DFT results

When BiScO3/NaTa0.75Nb0.25O3 on KTaO3(001) is calculated with a dielectric-dependent hybrid+SOC, the VBO (BiScO3 − NaTa0.75Nb0.25O3) is 0.808 eV, the calculated E_g(BiScO3) is 3.525 eV and the calculated E_g(NaTa0.75Nb0.25O3) is 3.666 eV.

We ran r2SCAN+rVV10 on SrAu2GeSe4 [I222] and found that its electron occupation of the 5d subshell per gold atom is 9.6, its occupied Au 5d band centre relative to the VBM is -3.62 eV, its electron occupation of the 4s subshell per germanium atom is 1.3, its occupied Ge 4s band centre relative to the VBM is -10.29 eV, its electron occupation of the 4p subshell per germanium atom is 2.3 and its electron occupation of the 4p subshell per selenium atom is 4.7.

We ran r2SCAN+rVV10 on γ-Hf(H2PO4)(PO4)·2H2O and found that its principal EFG component V_zz at the Hf site is 6.26 ×10²¹ V/m², its EFG asymmetry (Hf) is 0.52, its Hf quadrupolar coupling magnitude is 511 MHz and its highest Hf NQR frequency is 106 MHz.

We ran r2SCAN+rVV10 on Ba4PdP [C2/m] and found that its average Bader volume of Ba is 49.5 Å^3, its average Bader volume of Pd is 45.1 Å^3 and its average Bader volume of P is 43.2 Å^3.

When SrPtGa2 [Cmcm] is calculated with r²SCAN, the N(E_F) is 0.43 per eV per atom.

When the 99Ru nuclear gamma resonance (NGR) spectrum of Co2RuIr9 [P4/mmm] is calculated with r²SCAN, the Ru isomer shift δ (vs. Ru metal) is -0.17 mm/s, the signed quadrupole coupling constant (QCC) of Ru is -0.04 mm/s, the principal EFG component V_zz at the Ru site is -0.54 ×10²¹ V/m² and the EFG asymmetry (Ru) is 0.17.

We ran r2SCAN+rVV10 on a film of ZrSe2(0001) on BiO2(111) and found that its work per unit area to separate the interface into two free surfaces is 0.755 J m⁻², its shortest distance across the interface is 1.77 angstrom and its interface dipole Δ is -0.766 eV.

We ran r2SCAN+D3(BJ)-ATM on Sb substituting for S (site 2 of 10) in AgZn3InS5 [P1] (1 in 20) (remark: doubtful: it includes the strain energy of another functional's geometry) and found that its substitution energy E_sub is 2.98 eV.

We ran r²SCAN on RbNaScF5 [C2/c] and found that its CBM effective mass is 3.50 m_e.

When the ZrC(100)/1L-GaTe contact is calculated with r2SCAN+rVV10, the unrelaxed work of adhesion is 0.399 J m⁻², the interlayer distance is 3.34 angstrom, the work function Φ of the contact is 4.10 eV and the VL shift on addition of the two-dimensional layer is -0.0644 eV.

We ran HSE06+SOC on a CdSSe (Se content 81.25%)/InPSb (Sb content 12.5%) heterostructure, (110) orientation, at the in-plane lattice constant of GaSb and found that its VBO (CdS0.1875Se0.8125 − InP0.875Sb0.125) is -0.805 eV, its calculated E_g(CdS0.1875Se0.8125) is 1.44 eV and its calculated E_g(InP0.875Sb0.125) is 0.589 eV.

When MgTi2Ta [P4/mmm] is calculated with r²SCAN, the volume is 18.7 Å3/atom.

We ran PBEsol+SOC on Y3Mg3IrCuAl [P-6] and found that its Drude plasma frequency in the a direction is 2.4 eV and its ω_p (E ∥ c) is 4.0 eV.

We ran r²SCAN on BaSc2Si3O10 [P21/m] and found that its per cent change in a-axis length for a unit-cell volume change of 1 per cent is 0.31, its Δb/b (%) per 1% ΔV/V is 0.41 and its percent expansion of the c axis for 1% volume expansion is 0.23.

When Ba2PuO3 [Cmc2_1] is calculated with r²SCAN, the volume is 23.1 Å3/atom.

When GaF3 [Pnma] is calculated with r²SCAN, the average Bader volume of Ga is 6.4 Å^3 and the average Bader volume of F is 13.5 Å^3.